DFT results

SbSiTe3 in No. 148
functional: r2SCAN+rVV10, quasi-harmonic to first order, at constant pressure, with the electrons' part, if any
C_p(300 K) from r2SCAN: 118.5 J/(mol K)

alpha-GeTe in R3m
functional: r2SCAN+rVV10, quasi-harmonic to first order, at constant pressure, with the electrons' part, if any
C_p(300 K) from r2SCAN: 49.4 J/(mol K)
observed: heat capacity = 52 J/(mol K)

fergusonite YNbO4 in C2/c
functional: r2SCAN, quasi-harmonic to first order, at constant pressure, with the electrons' part, if any
C_p(300 K) from r2SCAN: 115.2 J/(mol K)

epsilon-FeSi in P213
functional: r2SCAN, quasi-harmonic to first order, at constant pressure, with the electrons' part, if any
C_p(300 K) from r2SCAN: 43.6 J/(mol K)
observed: heat capacity = 11.6 cal/(mol K) (293 K)

CaRu2C2 in No. 70
functional: r2SCAN, quasi-harmonic to first order, at constant pressure, with the electrons' part, if any
C_p(300 K) from r2SCAN: 101.5 J/(mol K)

MnAg4 in No. 87
functional: r2SCAN, quasi-harmonic to first order, at constant pressure, with the electrons' part, if any
C_p(300 K) from r2SCAN: 127.5 J/(mol K)

FeCo4Ga in No. 12
functional: r2SCAN, quasi-harmonic to first order, at constant pressure, with the electrons' part, if any
C_p(300 K) from r2SCAN: 142.2 J/(mol K)

Co4Zn9 in I-43m
functional: r2SCAN, quasi-harmonic to first order, at constant pressure, with the electrons' part, if any
C_p(300 K) from r2SCAN: 318 J/(mol K)